DFT results

formula & symmetry & functional & remark & cross-section at the first peak of the S K edge by the Bethe-Salpeter equation [Mb] \\
\hline
ZnBe$_2$S$_3$ & Fdd2, orthorhombic & the Bethe-Salpeter equation for an X-ray absorption spectrum (on r²SCAN's bands) & at one of S's 3 sites & 0.26 \\